Q: What does r²SCAN give for Ti₄CN₃ (space group R-3m, No. 166)?
A: The unit cell volume (hexagonal axes, 24 atoms) is 231.4 Å³.

Task: estimate the r²SCAN result for Mg₄FeSTe₄ (space group I-4, No. 82).
Answer: unit cell volume (Z = 2) 604.5 Å³ and volume per atom 30.22 Å³

Task: estimate the PET-OMat-S+D3(BJ) (machine-learned potential) result for Li₈ZrO₆ (space group R-3, No. 148).
Answer: unit cell volume (hexagonal axes, 45 atoms) 389.5 Å³ and volume per atom 8.655 Å³

Q: What does GGA-PBEsol give for Cs4CrGeBr12 (space group R-3m)?
A: The unit cell volume (hexagonal axes) is 1775 Å³ and the number of atoms in the cell is 54.

Task: estimate the r2SCAN+rVV10 result for PdPb₂ (space group I4/mcm, No. 140).
Answer: unit cell volume 277.8 Å³ and number of atoms in the cell 12

Task: estimate the GGA-PBEsol result for PtGeTe (space group P2₁3, No. 198).
Answer: unit cell volume 244.6 Å³, number of formula units Z 4 and volume per atom 20.39 Å³

Task: estimate the r2SCAN+rVV10 result for tin monoselenide (space group P4/nmm, No. 129).
Answer: unit cell volume 111.5 Å³, number of atoms in the cell 4 and volume per atom 27.88 Å³

Task: estimate the r²SCAN result for Li₂CuVSe₂S₂ (space group P2, No. 3).
Answer: unit cell volume (8 atoms) 199.0 Å³

Task: estimate the r²SCAN result for BaAu₇As (space group P4/nmm, No. 129).
Answer: unit cell volume 378.9 Å³ and number of formula units Z 2

Task: estimate the r²SCAN result for Ti₄Sb₂N (space group I4/mmm, No. 139).
Answer: unit cell volume 242.5 Å³ and number of formula units Z 2

Task: estimate the SevenNet-0 (machine-learned potential) result for Mn₂Co₄SiGe (space group P4/mmm, No. 123).
Answer: unit cell volume (8 atoms) 91.55 Å³ and volume per atom 11.44 Å³

Q: What does GGA-PBEsol give for MnP-type PdSi (space group Pnma)?
A: The unit cell volume (8 atoms) is 116.2 Å³.